Computed values

compound, symmetry, system, method, remark, result
calcium scandium zirconium nitride CaSc2Zr3N6, "C2/m, #12", -, r²SCAN, -, reflectance (450 nm) 20 %; reflectance (550 nm) 6 %; reflectance (633 nm) 18 %; reflectance (650 nm) 34 %
intermetallic Sc4MgPtCu2, "R-3m, #166", -, r²SCAN, "metallic, and in good metals electrons carry most of the heat", bulk over shear modulus 2.46; longitudinal sound speed 4.79 km/s; transverse sound speed 2.46 km/s; mean sound speed 2.76 km/s; Debye temperature 310 K; minimum lattice thermal conductivity 0.77 W/(m K)
ordered Ba0.5Ca0.5N2, "C2, #5", (001)-plane biaxial strain: -2%, r²SCAN, -, lowest optical phonon at the zone centre (negative if imaginary) 122.9 cm⁻¹
hafnium boride Hf3B4, "Immm, #71", -, PBEsol, -, volume 11.4 Å³/atom